Simulation summary

r²SCAN predicts that InCu₂SiS₄ (I-42m) (on the lattice of AuCu2SiS4) has a mean nearest-neighbor separation of 2.210 angstrom and a mean distance d_avg of the 4 nearest atoms from the In site of 2.601 angstrom.